Calculated properties

iron tetraphosphide (C2221, no. 20) by r2SCAN + SOC (remark: The undoped crystal's own electrons and holes change the coefficient by 10 μV/K or more up to 10¹⁸ per cm³ at 900 K, and the second set's often at heavier doping and lower temperature too. Those values hang on the gap, and on giving electrons and holes the same relaxation time. r2SCAN usually makes a gap too narrow. HSE06 gives these bands a gap of 1.81 eV) → undoped conductivity σ divided by scattering time τ at 600 K 0.00026 ×10¹⁸ per Ω m s, undoped conductivity σ divided by scattering time τ at 900 K 0.018 ×10¹⁸ per Ω m s
indium(II) sulfide (R3m, no. 160) by HSE06 + SOC → undoped conductivity σ divided by scattering time τ at 900 K 0.00015 ×10¹⁸ per Ω m s
Ba2Te3 (P-1, no. 2) by HSE06 + SOC → undoped conductivity σ divided by scattering time τ at 900 K 0.0035 ×10¹⁸ per Ω m s
Ba8As5F (I-4, no. 82) by HSE06 + SOC → undoped conductivity σ divided by scattering time τ at 900 K 0.00091 ×10¹⁸ per Ω m s
beta-LiAsSe2 by HSE06 + SOC → σ/τ in the direction of maximum conductivity at zero doping and T = 600 K 0.00023 ×10¹⁸ per Ω m s, σ/τ in the direction of maximum conductivity at zero doping and T = 900 K 0.023 ×10¹⁸ per Ω m s, undoped σ/τ along the second-best conducting axis at 600 K 4.6e-05 ×10¹⁸ per Ω m s, undoped σ/τ along the second-best conducting axis at 900 K 0.0044 ×10¹⁸ per Ω m s, relaxation-time-normalized conductivity at 600 K (undoped, third-highest principal value) 2e-05 ×10¹⁸ per Ω m s, relaxation-time-normalized conductivity at 900 K (undoped, third-highest principal value) 0.0015 ×10¹⁸ per Ω m s
Hg3O2Cl2 (P21/c, no. 14) by r2SCAN + SOC (remark: The undoped crystal's own electrons and holes change the coefficient by 10 μV/K or more up to 10¹⁹ per cm³ at 600 K and up to 10²⁰ at 900 K, and the second set's often at heavier doping and lower temperature too. Those values, of which some even have their sign reversed, hang on the gap, and on giving electrons and holes the same relaxation time. r2SCAN usually makes a gap too narrow. HSE06 gives these bands a gap of 1.29 eV) → undoped conductivity σ divided by scattering time τ at 300 K 0.00012 ×10¹⁸ per Ω m s, undoped conductivity σ divided by scattering time τ at 600 K 0.058 ×10¹⁸ per Ω m s, undoped conductivity σ divided by scattering time τ at 900 K 0.56 ×10¹⁸ per Ω m s
RuTaP (Pnma, no. 62) by HSE06 + SOC → undoped electrical conductivity over relaxation time along the a axis at 300 K 99 ×10¹⁸ per Ω m s, undoped electrical conductivity over relaxation time along the a axis at 600 K 99 ×10¹⁸ per Ω m s, undoped electrical conductivity over relaxation time along the a axis at 900 K 98 ×10¹⁸ per Ω m s, ratio of b-axis electrical conductivity to relaxation time at 300 K without doping 100 ×10¹⁸ per Ω m s, ratio of b-axis electrical conductivity to relaxation time at 600 K without doping 100 ×10¹⁸ per Ω m s, ratio of b-axis electrical conductivity to relaxation time at 900 K without doping 110 ×10¹⁸ per Ω m s
ScAgGe (P-62m) by r2SCAN + SOC (remark: The undoped crystal's own electrons and holes change the coefficient by 10 μV/K or more up to 10²⁰ per cm³ at 300 K, up to 10²¹ at 600 K and up to 10²¹ at 900 K, and the second set's often at heavier doping and lower temperature too. Those values, of which some even have their sign reversed, hang on the overlap, and on giving electrons and holes the same relaxation time. r2SCAN can close a real gap. HSE06 gives these bands no gap) → undoped conductivity σ divided by scattering time τ at 300 K 35 ×10¹⁸ per Ω m s, undoped conductivity σ divided by scattering time τ at 600 K 39 ×10¹⁸ per Ω m s, undoped conductivity σ divided by scattering time τ at 900 K 44 ×10¹⁸ per Ω m s
AlIn3F6 (Fmmm, no. 69) by r2SCAN + SOC (remark: The undoped crystal's own electrons and holes change the coefficient by 10 μV/K or more up to 10¹⁸ per cm³ at 900 K, and the second set's often at heavier doping and lower temperature too. Those values hang on the gap, and on giving electrons and holes the same relaxation time. r2SCAN usually makes a gap too narrow. HSE06 gives these bands a gap of 1.75 eV) → undoped conductivity σ divided by scattering time τ at 600 K 6.2e-05 ×10¹⁸ per Ω m s, undoped conductivity σ divided by scattering time τ at 900 K 0.0069 ×10¹⁸ per Ω m s
ZrCu2Se2S (C2/m, no. 12) by r2SCAN + SOC (remark: The undoped crystal's own electrons and holes change the coefficient by 10 μV/K or more up to 10¹⁸ per cm³ at 600 K and up to 10¹⁹ at 900 K, and the second set's often at heavier doping and lower temperature too. Those values hang on the gap, and on giving electrons and holes the same relaxation time. r2SCAN usually makes a gap too narrow) → undoped conductivity σ divided by scattering time τ at 300 K 1.1e-05 ×10¹⁸ per Ω m s, undoped conductivity σ divided by scattering time τ at 600 K 0.014 ×10¹⁸ per Ω m s, undoped conductivity σ divided by scattering time τ at 900 K 0.20 ×10¹⁸ per Ω m s
beta-silver mercuric iodide by r2SCAN + SOC → undoped electrical conductivity over relaxation time along the a axis at 900 K 0.0012 ×10¹⁸ per Ω m s, undoped electrical conductivity over relaxation time along the c axis at 900 K 0.0011 ×10¹⁸ per Ω m s
perovskite barium zirconium trisulfide (Pnma, no. 62) by r2SCAN + SOC (remark: The undoped crystal's own electrons and holes change the coefficient by 10 μV/K or more up to 10¹⁸ per cm³ at 900 K, and the second set's often at heavier doping and lower temperature too. Those values hang on the gap, and on giving electrons and holes the same relaxation time. r2SCAN usually makes a gap too narrow. HSE06 gives these bands a gap of 1.75 eV) → undoped conductivity σ divided by scattering time τ at 900 K 0.0058 ×10¹⁸ per Ω m s
GeNb3S6 (P63/mcm) by r2SCAN + SOC (remark: The undoped crystal's own electrons and holes change the coefficient by 10 μV/K or more up to 10²¹ per cm³ at 300 K, up to 10²¹ at 600 K and up to 10²¹ at 900 K, and the second set's often at heavier doping and lower temperature too. Those values hang on the overlap, and on giving electrons and holes the same relaxation time. r2SCAN can close a real gap. HSE06 gives these bands no gap) → undoped electrical conductivity over relaxation time along the a axis at 300 K 160 ×10¹⁸ per Ω m s, undoped electrical conductivity over relaxation time along the a axis at 600 K 160 ×10¹⁸ per Ω m s, undoped electrical conductivity over relaxation time along the a axis at 900 K 150 ×10¹⁸ per Ω m s, undoped electrical conductivity over relaxation time along the c axis at 300 K 9.0 ×10¹⁸ per Ω m s, undoped electrical conductivity over relaxation time along the c axis at 600 K 9.8 ×10¹⁸ per Ω m s, undoped electrical conductivity over relaxation time along the c axis at 900 K 11 ×10¹⁸ per Ω m s
HgAsP (R3m, no. 160) by HSE06 + SOC → undoped conductivity σ divided by scattering time τ at 600 K 0.017 ×10¹⁸ per Ω m s, undoped conductivity σ divided by scattering time τ at 900 K 0.30 ×10¹⁸ per Ω m s
InSbTe2 (R3m) by HSE06 + SOC → undoped conductivity σ divided by scattering time τ at 300 K 7.7 ×10¹⁸ per Ω m s, undoped conductivity σ divided by scattering time τ at 600 K 12 ×10¹⁸ per Ω m s, undoped conductivity σ divided by scattering time τ at 900 K 20 ×10¹⁸ per Ω m s
Sr4Bi2S (Cmce) by r2SCAN + SOC (remark: The undoped crystal's own electrons and holes change the coefficient by 10 μV/K or more up to 10¹⁸ per cm³ at 900 K, and the second set's often at heavier doping and lower temperature too. Those values hang on the gap, and on giving electrons and holes the same relaxation time. r2SCAN usually makes a gap too narrow. HSE06 gives these bands a gap of 0.62 eV) → undoped conductivity σ divided by scattering time τ at 600 K 0.0040 ×10¹⁸ per Ω m s, undoped conductivity σ divided by scattering time τ at 900 K 0.061 ×10¹⁸ per Ω m s